Computed values

Task: estimate the r²SCAN+rVV10 shifted to the HSE06 gap result for C20H40CoN4O12 [P-1].
Answer: direct absorption onset at α = 1 μm⁻¹ 3.69 eV, calculated absorption onset energy minus bandgap 0.02 eV, direct absorption onset at α = 10 μm⁻¹ 5.76 eV, α at 589 nm (direct transitions only) 0.00 per μm and ideal PCE at 0.5 μm absorber thickness (direct transitions only) 0.5 %

Q: What does r²SCAN+U give for LiCrSi2O6 pyroxene [P21/c, monoclinic]?
A: The Vzz(Li) is -0.117 ×10²¹ V/m², the Li-site field-gradient asymmetry parameter is 0.46, the size of the Li NMR quadrupolar coupling CQ is 0.113 MHz, the highest nuclear quadrupole resonance frequency of lithium is 0.059 MHz, the Vzz(Cr) is 1.04 ×10²¹ V/m² and the Cr-site field-gradient asymmetry parameter is 0.20.

Task: estimate the DFT (r2SCAN) result for DyMgIn [P-62m, hexagonal].
Answer: Tc for a Coulomb pseudopotential of 0.10 with 4f moments neglected 0.00 K and Tc for a Coulomb pseudopotential of 0.16 with 4f moments neglected 0.00 K

Q: What does DFT (r2SCAN) give for Pd6BP [R-3, rhombohedral]?
A: The bulk resistivity times mean free path along the axis where the product is largest is 20.5 ×10⁻¹⁶ Ω m².

Q: What does r²SCAN+U+rVV10 give for TlSrMnCl5 [C2/c, monoclinic]?
A: The Curie-Weiss temperature θCW is -1.1 K.

Q: What does PET-OMat-S (machine-learned potential) give for Zn4SSeTe2 [R3m, rhombohedral]?
A: The formation enthalpy is -0.57 eV per atom.

Task: estimate the r²SCAN+rVV10 shifted to the HSE06 gap result for BaSn2Te3 [P-3m1, trigonal].
Answer: calculated absorption onset energy minus bandgap 0.29 eV, direct absorption onset at α = 10 μm⁻¹ 1.78 eV, α at 589 nm (direct transitions only) 31 per μm and ideal PCE at 0.5 μm absorber thickness (direct transitions only) 26.0 %

Task: estimate the HSE06 with spin-orbit coupling where it matters, averaged at 300 K, over all directions result for MgBe2SeS2 [Imm2, orthorhombic].
Answer: average hole effective mass (HSE06) 0.71 m_e